Computed values

Calculations on Y2Mg2Ru in I4/mmm with DFT (r2SCAN) yield a unit cell volume (Z = 2) of 238.5 Å³ and a volume per atom of 23.85 Å³. With vdW-DF3-opt2, we obtain for cubic TaNbCo6 intermetallic in #225 a unit cell volume of 373.5 Å³ and a number of formula units Z of 4. Calculations on tetragonal VMn7C2 (vanadium manganese carbide) in #123 with DFT-LDA (remark: doubtful) yield a cell volume V (Z = 1) of 101.3 Å³ and a volume per atom of 10.13 Å³. With PET-OMat-S+D3(BJ) (machine-learned potential), we obtain for tellurium-I a conventional cell volume (3 atoms) of 98.20 Å³ and a volume per atom of 32.73 Å³.